{"formula": "C11H14N4O5", "sg": "P-1", "xc": "r2SCAN+rVV10", "energy above the convex hull [meV atom⁻¹]": 147, "cohesive energy of the solid [eV/atom]": 4.86, "theoretical density [g cm⁻³]": 1.63}
{"formula": "EuUI6", "sg": "C2/c, monoclinic", "xc": "r2SCAN+rVV10", "energy above the convex hull [meV atom⁻¹]": 0.0, "cohesive energy of the solid [eV/atom]": 3.52, "theoretical density [g cm⁻³]": 5.30, "formation energy with SOC [eV/atom]": -1.367}
{"formula": "SrPuIrO6", "sg": "P-31c, trigonal", "xc": "r2SCAN+U", "energy above the convex hull [meV atom⁻¹]": 83, "theoretical density [g cm⁻³]": 7.53}
{"formula": "FrK2Ag3As2", "sg": "R-3m, rhombohedral", "xc": "r2SCAN+rVV10", "energy above the convex hull [meV atom⁻¹]": 0.0, "theoretical density [g cm⁻³]": 5.62, "formation energy with SOC [eV/atom]": -0.435}
{"formula": "ZnInMoO4", "sg": "Imma, orthorhombic", "xc": "r2SCAN+U", "energy above the convex hull [meV atom⁻¹]": 26, "theoretical density [g cm⁻³]": 6.52}
{"formula": "Ga4SbAs3", "sg": "P-43m, cubic", "xc": "r2SCAN+rVV10", "energy above the convex hull [meV atom⁻¹]": 29, "cohesive energy of the solid [eV/atom]": 3.37, "theoretical density [g cm⁻³]": 5.42, "formation energy with SOC [eV/atom]": -0.353}
{"formula": "C22H28N2O6", "sg": "P-1", "xc": "r2SCAN+rVV10", "energy above the convex hull [meV atom⁻¹]": 173, "cohesive energy of the solid [eV/atom]": 4.78, "theoretical density [g cm⁻³]": 1.39}
{"formula": "hohmannite (Fe2O(SO4)2·8H2O)", "xc": "r2SCAN+U+rVV10", "energy above the convex hull [meV atom⁻¹]": 4, "theoretical density [g cm⁻³]": 2.35, "experiment": "density = 2.255 g/cm³ (hohmannite, measured specific gravity)"}
{"formula": "Rb2CdNp3O12", "sg": "P-1, triclinic", "xc": "r2SCAN+U", "energy above the convex hull [meV atom⁻¹]": 71, "theoretical density [g cm⁻³]": 5.87}
{"formula": "Rb2Cd2InCl7", "sg": "I4/mmm, tetragonal", "xc": "r2SCAN+rVV10", "energy above the convex hull [meV atom⁻¹]": 46, "cohesive energy of the solid [eV/atom]": 2.99, "theoretical density [g cm⁻³]": 3.61}
{"formula": "Sr2BiPuO6", "sg": "C2/m, monoclinic", "xc": "r2SCAN+U", "energy above the convex hull [meV atom⁻¹]": 59, "theoretical density [g cm⁻³]": 7.55}
{"formula": "CaAsP", "sg": "C2", "xc": "DFT-r2SCAN", "energy above the convex hull [meV atom⁻¹]": 60, "cohesive energy of the solid [eV/atom]": 3.64, "theoretical density [g cm⁻³]": 3.53}
{"formula": "K4RhIr3S8", "sg": "R-3m, rhombohedral", "xc": "DFT-r2SCAN", "energy above the convex hull [meV atom⁻¹]": 0.0, "cohesive energy of the solid [eV/atom]": 4.26, "theoretical density [g cm⁻³]": 5.68, "formation energy with SOC [eV/atom]": -0.895, "spin-orbit-corrected cohesive energy E_coh [eV/atom]": 4.10}
{"formula": "Na3CaEu2BiSb2", "sg": "Amm2, orthorhombic", "xc": "r2SCAN+rVV10", "energy above the convex hull [meV atom⁻¹]": 2, "cohesive energy of the solid [eV/atom]": 2.99, "theoretical density [g cm⁻³]": 5.33, "formation energy with SOC [eV/atom]": -0.924}
{"formula": "Tl6MoBr12", "sg": "P-1, triclinic", "xc": "r2SCAN+rVV10", "energy above the convex hull [meV atom⁻¹]": 81, "cohesive energy of the solid [eV/atom]": 2.75, "theoretical density [g cm⁻³]": 6.23, "formation energy with SOC [eV/atom]": -0.704}
{"formula": "TlSrNpBr6", "sg": "P-31c, trigonal", "xc": "r2SCAN+U", "energy above the convex hull [meV atom⁻¹]": 46, "theoretical density [g cm⁻³]": 4.63}